Computed values

| crystal | symmetry | functional | result |
|---|---|---|---|
| Ca4N2Se | Cmcm | r2SCAN | electron Fröhlich parameter α_e 1.51; binding energy of the electron polaron 65 meV; conduction-band polaron mass 0.58 m_0; Frohlich coupling strength for holes 2.88; hole polaron binding energy 129 meV; polaron effective mass m_p* (holes) 3.4 m_0 |
| SrO | Pm-3m | r2SCAN | electron Fröhlich parameter α_e 2.74; binding energy of the electron polaron 162 meV; conduction-band polaron mass 1.1 m_0; average energy of the polar longitudinal-optic modes 57 meV |
| CdGeO3 ilmenite | R-3 | r2SCAN | electron Fröhlich parameter α_e 1.10; binding energy of the electron polaron 75 meV; conduction-band polaron mass 0.28 m_0; average energy of the polar longitudinal-optic modes 67 meV |
| InS | P-6m2 | r2SCAN+rVV10 and r2SCAN | electron Fröhlich parameter α_e 0.363; binding energy of the electron polaron 14 meV; conduction-band polaron mass 0.19 m_0; Frohlich coupling strength for holes 0.713; hole polaron binding energy 27 meV; polaron effective mass m_p* (holes) 0.45 m_0 |